Simulation summary

Formula & Space group & Functional & EFG V_zz (Ca) [×10²¹ V/m²] & Asymmetry parameter η of the Ca EFG tensor & Ca NQCC (absolute value) [MHz] & Frequency of the uppermost Ca NQR line [MHz] \\
\hline
CaSc4Cu5 & P4/mmm, #123 & r2SCAN & -2.78 & 0.00 & 2.74 & 0.588 \\